{"formula": "tetragonal LiZn2GaMg", "sg": "I-4m2, tetragonal", "xc": "PET-MAD-S 1.6 (machine-learned potential)", "conventional cell volume [Å³]": 186.2, "number of formula units Z": 2}
{"formula": "monoclinic CdBi2S4", "sg": "C2/m, monoclinic", "xc": "MACE-MPA-0 (machine-learned potential)", "conventional cell volume (Z = 4) [Å³]": 714.5, "volume per atom [Å³]": 25.52}
{"formula": "Cs2HSeI", "sg": "P21/m", "xc": "DFT (PBEsol)", "conventional cell volume [Å³]": 415.7, "number of formula units Z": 2}
{"formula": "orthorhombic WICl2", "sg": "Cmcm, orthorhombic", "xc": "r²SCAN+U+rVV10", "conventional cell volume (32 atoms) [Å³]": 946.9}
{"formula": "tetragonal Zr6AlSn", "sg": "P4/mmm, tetragonal", "xc": "r2SCAN meta-GGA", "conventional cell volume [Å³]": 172.9, "number of formula units Z": 1, "volume per atom [Å³]": 21.61}
{"formula": "monoclinic cesium germanium chloride", "sg": "P21/m, monoclinic", "xc": "HSEsol", "conventional cell volume (Z = 2) [Å³]": 334.6}
{"formula": "HgSn4S5", "sg": "R-3m", "xc": "r2SCAN meta-GGA", "conventional cell volume (hexagonal axes, Z = 3) [Å³]": 713.3}
{"formula": "stishovite (SiO2)", "sg": "P42/mnm", "xc": "PBE+D3(BJ)", "conventional cell volume [Å³]": 47.38, "number of formula units Z": 2}
{"formula": "orthorhombic magnesium germanium phosphide", "sg": "Pna21, orthorhombic", "xc": "r2SCAN meta-GGA", "conventional cell volume [Å³]": 354.2, "number of formula units Z": 4}
{"formula": "orthorhombic Pd2GeSi", "sg": "Pmn21, orthorhombic", "xc": "DFT (PBEsol)", "conventional cell volume (8 atoms) [Å³]": 121.4, "volume per atom [Å³]": 15.18}
{"formula": "tetragonal palladium(II) selenide", "sg": "P42/mbc, tetragonal", "xc": "r²SCAN+D4", "conventional cell volume [Å³]": 954.2, "number of atoms in the cell": 48}
{"formula": "Co3NiSe4S4", "sg": "C2/m", "xc": "rVV10", "conventional cell volume (24 atoms) [Å³]": 416.5, "volume per atom [Å³]": 17.36}
{"formula": "rhombohedral Be11CP6", "sg": "R3, rhombohedral", "xc": "r2SCAN meta-GGA", "conventional cell volume (hexagonal axes) [Å³]": 644.2, "number of atoms in the cell": 54}
{"formula": "delafossite CuInO2", "sg": "R-3m", "xc": "PET-MAD-S 1.6 (machine-learned potential)", "conventional cell volume (hexagonal axes, Z = 3) [Å³]": 163.8, "volume per atom [Å³]": 13.65}
{"formula": "GeSi19C20", "sg": "P3m1", "xc": "r²SCAN+rVV10", "conventional cell volume [Å³]": 830.4, "number of formula units Z": 2}
{"formula": "V2RhPt", "sg": "P4/mmm", "xc": "HSE06 hybrid DFT", "conventional cell volume [Å³]": 54.03, "number of atoms in the cell": 4, "volume per atom [Å³]": 13.51}
{"formula": "Cs2SCl4Br2", "sg": "I4/mmm", "xc": "DFT (PBEsol)", "conventional cell volume [Å³]": 546.2, "number of atoms in the cell": 18}
{"formula": "Pd3Au", "sg": "R-3m", "xc": "r²SCAN+SOC", "conventional cell volume (hexagonal axes, Z = 3) [Å³]": 186.0}
{"formula": "Cu2GaAlO4", "sg": "P-3m1", "xc": "SevenNet-0 (machine-learned potential)", "conventional cell volume [Å³]": 86.33, "number of formula units Z": 1, "volume per atom [Å³]": 10.79}
{"formula": "orthorhombic PdSn4", "sg": "Ccce, orthorhombic", "xc": "PET-OMat-S (machine-learned potential)", "conventional cell volume [Å³]": 498.2, "number of atoms in the cell": 20}
{"formula": "cubic CsKZrF6", "sg": "F-43m, cubic", "xc": "r²SCAN0", "conventional cell volume (Z = 4) [Å³]": 783.7}
{"formula": "cubic NiAlGe", "sg": "F-43m, cubic", "xc": "HSEsol", "conventional cell volume [Å³]": 170.4, "number of formula units Z": 4}
{"formula": "TaCoCuAl", "sg": "F-43m", "xc": "DFT (PBEsol)", "conventional cell volume (16 atoms) [Å³]": 209.8, "volume per atom [Å³]": 13.11}
{"formula": "rhombohedral Ca3Nb2O8", "sg": "R-3m, rhombohedral", "xc": "HSE06 hybrid DFT", "conventional cell volume (hexagonal axes) [Å³]": 566.6, "number of formula units Z": 3}